{"formula": "ordered Ga₀.₆Al₀.₄Bi", "sg": "#5", "xc": "r2SCAN meta-GGA", "mean interatomic distance between bismuth and its 4 nearest neighbouring atoms [angstrom]": 2.754}